Computed values

Yb_Ca in orthorhombic dicalcium stannide (on the 4c site with fractional coordinates (0.16, 0.25, 0.57)) was studied in r2SCAN with HSE06 band edges, where its (+1/0) donor level above the valence band equals 0.38 eV and its (+1/0) donor level below the conduction band equals 0.02 eV.
Within r2SCAN with HSE06 band edges, K_i in diamond cubic silicon (space group No. 227) is found to have a (+1/0) donor level above the valence band of 1.12 eV and a (+1/0) donor level below the conduction band of 0.03 eV. When Si (Fd-3m) is measured, the defect level below the conduction band is 0.1 eV (for K, donor, interstitial, implanted, annealed 670 C) and the defect level below the conduction band is 0.04 eV (for K, donor, interstitial, ion-implanted, annealed 720 C).
Within r2SCAN with HSE06 band edges, Vac_Bi in BiCdS2Br (space group No. 12) is found to have a (+3/+1) transition level above the valence band of 0.57 eV, a (+3/+1) transition level below the conduction band of 2.01 eV, a (+1/-3) transition level above the valence band of 1.33 eV and a (+1/-3) transition level below the conduction band of 1.25 eV.
Within DD-RSH-CAM, N vacancy in Ca2GeSiN4 (space group I-4) is found to have a (+3/+2) triple donor level above the valence band of 1.38 eV, a (+3/+2) triple donor level below the conduction band of 4.17 eV, a (+2/+1) double donor level above the valence band of 1.50 eV, a (+2/+1) double donor level below the conduction band of 4.06 eV, a (+1/0) donor level above the valence band of 3.62 eV and a (+1/0) donor level below the conduction band of 1.94 eV.